Calculated properties

When AuScGeO5 in P-1, no. 2 is calculated with r2SCAN meta-GGA, the volume of the unit cell (Z = 2) is 212.5 Å³ and the volume per atom is 13.28 Å³.
We ran DFT (PBEsol) on InGeSb in R3m, no. 160 and found that its unit cell volume (hexagonal axes, Z = 3) is 234.4 Å³.
We ran DFT (PBEsol) on SnGe3Te4 in Pmmm, no. 47 and found that its unit-cell volume is 216.9 Å³ and its number of formula units Z is 1.
When La4Y2C3Se3 in C2/m, no. 12 is calculated with r2SCAN meta-GGA, the cell volume is 560.4 Å³, the number of formula units Z is 2 and the volume per atom is 23.35 Å³.
When Y2Zn2Te in P-6m2, no. 187 is calculated with PET-OMat-S (machine-learned potential), the volume of the conventional unit cell is 123.2 Å³ and the number of atoms in the cell is 5.
We ran r2SCAN+rVV10 on K2UO3(O2) in Immm, no. 71 and found that its cell volume V is 265.3 Å³ and its number of formula units Z is 2.
When PdPtAsI in R3m is calculated with PBE+D3(BJ), the cell volume (hexagonal axes) is 251.3 Å³ and the number of atoms in the cell is 12.
When Cu4SiP8 in I41/a, no. 88 is calculated with r2SCAN meta-GGA, the cell volume is 846.0 Å³, the number of atoms in the cell is 52 and the volume per atom is 16.27 Å³.
When BeCd3Te4 in Amm2, no. 38 is calculated with r2SCAN meta-GGA, the cell volume V (Z = 2) is 509.5 Å³.
We ran HSE06 hybrid DFT on BaN in C2/m, no. 12 and found that its cell volume V is 246.8 Å³ and its number of atoms in the cell is 8.
When alpha-SnO in P4/nmm is calculated with DFT-LDA, the cell volume is 67.78 Å³ and the number of formula units Z is 2.
We ran HISS on MgTiF6 in R-3 and found that its cell volume (hexagonal axes, 24 atoms) is 338.5 Å³.
We ran r2SCAN meta-GGA on Ti6NiPd in F4132, no. 210 and found that its cell volume is 994.6 Å³, its number of atoms in the cell is 64 and its volume per atom is 15.54 Å³.
When η-Nb3Fe3N is calculated with r2SCAN+rVV10, the conventional cell volume (Z = 16) is 1486 Å³ and the volume per atom is 13.27 Å³.
When TaRuN in P4/nmm is calculated with OFR2, the cell volume is 71.33 Å³ and the number of atoms in the cell is 6.
When InGaAlSb3 in P3m1, no. 156 is calculated with r2SCAN meta-GGA, the unit cell volume (Z = 1) is 185.6 Å³ and the volume per atom is 30.94 Å³.